{"formula": "GaSnSe2", "sg": "I4/mcm", "xc": "r2SCAN+rVV10", "V/N [Å³ per atom]": 26.1}
{"formula": "CsGaH4", "sg": "Pnma", "case": "(100) surface, 4.9 Å film", "xc": "r2SCAN", "surface electron affinity χ [eV]": 0.91}
{"formula": "Y2PtSi2", "sg": "C2/m", "xc": "r2SCAN", "magnetization [T]": 0.058, "spin polarization P at the Fermi energy [%]": 49}
{"formula": "Ba6TeSe3S2", "sg": "C2/m", "case": "electrons", "xc": "r2SCAN + spin-orbit coupling", "S at carrier concentration 1e+18 cm⁻³ and T = 300 K [μV K⁻¹]": -497, "S at carrier concentration 1e+19 cm⁻³ and T = 300 K [μV K⁻¹]": -302, "S at carrier concentration 1e+20 cm⁻³ and T = 300 K [μV K⁻¹]": -127, "S at carrier concentration 1e+21 cm⁻³ and T = 300 K [μV K⁻¹]": -30}
{"formula": "Ba2AlGe2", "sg": "Ibam", "xc": "r2SCAN", "average interband ε₂ between 800 and 2500 nm": 7.0}
{"formula": "ZrCoP", "sg": "Pnma", "xc": "HSE06 + spin-orbit coupling", "thermoelectric power of the undoped crystal parallel to the a axis at room temperature [μV K⁻¹]": 29, "thermoelectric power of the undoped crystal parallel to the a axis at 600 K [μV K⁻¹]": 46, "thermoelectric power of the undoped crystal parallel to the a axis at 900 K [μV K⁻¹]": 36, "b-axis Seebeck coefficient αb (undoped, T = 300 K) [μV K⁻¹]": -20, "b-axis Seebeck coefficient αb (undoped, T = 600 K) [μV K⁻¹]": -28, "b-axis Seebeck coefficient αb (undoped, T = 900 K) [μV K⁻¹]": -32}
{"formula": "film of tetragonal W2B (001) on monoclinic Al2O3 (100)", "xc": "r2SCAN+rVV10 with HSE06 band edges", "remark": "this method failed a lab check: a barrier's change between two metals on one substrate", "Schottky barrier height for electrons [eV]": 1.79, "Schottky barrier height for holes [eV]": 4.85}
{"formula": "InAlBP3", "sg": "Pmn21", "xc": "r2SCAN", "formation energy [eV/atom]": -0.31}
{"formula": "K6OSe2", "sg": "P-3m1", "xc": "r2SCAN+rVV10 shifted to the HSE06 gap", "n(0)": 1.86, "high-frequency dielectric constant": 3.46, "n at 589 nm": 1.94, "long-wavelength birefringence": 0.019, "birefringence (λ = 589 nm)": 0.027, "V-number": 12}
{"formula": "CH3N3O2Se", "sg": "P-1", "xc": "SG4", "remark": "doubtful", "harmonic average of the effective mass of holes over crystal directions [m_e]": 4.036}
{"formula": "BiRhTe", "sg": "P213", "case": "temperature: 600, bands: hse06", "xc": "Boltzmann transport at a constant relaxation time (r2SCAN's bands fitted to HSE06's, with spin-orbit coupling)", "intrinsic (undoped) thermoelectric power at 600 K [μV K⁻¹]": 174}
{"formula": "Na2Cr2VSe6", "sg": "C2/m", "xc": "r2SCAN", "V/N [Å³ per atom]": 22.1}
{"formula": "In4Se3", "sg": "Pnnm", "xc": "r2SCAN and r2SCAN+rVV10", "highest polar LO phonon frequency [cm-1]": 223}
{"formula": "Zn3V2O8", "sg": "C2/m", "xc": "r2SCAN+U", "V/N [Å³ per atom]": 11.0}
{"formula": "HgCd2SeS2", "sg": "Cmc21", "case": "In on Cd's site, in the growth that favours it most", "xc": "r2SCAN+rVV10 with HSE06 band edges", "formation energy (charge +1, Fermi level at VBM) [eV]": -1.05, "formation energy (charge 0, Fermi level at VBM) [eV]": 0.33}
{"formula": "PTeS3", "sg": "P21/c", "xc": "r2SCAN+rVV10", "Vzz at the P nucleus [×10²¹ V/m²]": -2.70, "ηQ(P)": 0.59, "Vzz at the Te nucleus [×10²¹ V/m²]": -129, "ηQ(Te)": 0.21}
{"formula": "Rb2La2USe6", "sg": "C2/m", "xc": "r2SCAN+rVV10", "formation energy [eV/atom]": -1.91}
{"formula": "Sr8SbAs5", "sg": "I-4", "xc": "r2SCAN+rVV10", "average Bader charge of Sr [e]": 1.38, "average Bader charge of Sb [e]": -1.71, "average Bader charge of As [e]": -1.86}
{"formula": "delta-Ni2Al3", "sg": "P-3m1", "xc": "r2SCAN", "remark": "metallic, and in good metals electrons carry most of the heat", "electronic thermal conductivity LσT at room temperature (Wiedemann–Franz) [W/(m·K)]": 150, "bulk/shear modulus ratio": 1.46, "longitudinal acoustic velocity [km s⁻¹]": 7.57, "transverse acoustic velocity [km s⁻¹]": 4.53, "average sound velocity [km s⁻¹]": 5.02, "Debye temperature [K]": 627, "minimum lattice thermal conductivity κ_min [W/(m·K)]": 1.6}
{"formula": "Pd2InGa", "sg": "P63/mmc", "xc": "r2SCAN", "average Bader charge of Pd [e]": -0.60, "average Bader charge of In [e]": 0.68, "average Bader charge of Ga [e]": 0.52}
{"formula": "Pnma CaSnO3(001) on F-43m TiCoSb(110)", "xc": "r2SCAN+rVV10", "work per unit area to separate the interface into two free surfaces [J m-2]": 2.85, "d_min (film–substrate) [Å]": 1.79, "interface dipole [eV]": -0.510}
{"formula": "orthorhombic PtO2 (110)/monoclinic TaON (11-1)", "xc": "r2SCAN+rVV10 with HSE06 band edges", "valence band offset ΔEv (positive if lower in TaON) [eV]": -0.0110, "conduction band offset ΔEc (positive if lower in TaON) [eV]": -0.975}
{"formula": "Hf3ZrO2S2", "sg": "P3m1", "xc": "MACE-MPA-0 (machine-learned potential)", "minimum optical phonon frequency ω_min at the Γ point (imaginary modes negative) [cm-1]": 48.75}
{"formula": "Sc3ZnAl3Si2", "sg": "P-62m", "xc": "r2SCAN", "formation energy [eV/atom]": -0.60}